First-principles data

MnTiF₆ (manganese hexafluorotitanate) (space group No. 148), lattice parameters set to MnNiF₆ values by PET-OMat-S (machine-learned potential) => frequency of the lowest Γ-point optical mode (negative values denote imaginary frequencies) 127.4 1/cm
Pd₄Zn₃Al (space group No. 139) by HSE06 hybrid DFT => frequency of the lowest Γ-point optical mode (negative values denote imaginary frequencies) 87.76 1/cm
HfPd (space group No. 63) by WC => frequency of the lowest Γ-point optical mode (negative values denote imaginary frequencies) 94.18 1/cm
LuMoN3 (space group Cmcm) by DFT (PBEsol) => frequency of the lowest Γ-point optical mode (negative values denote imaginary frequencies) 84.06 1/cm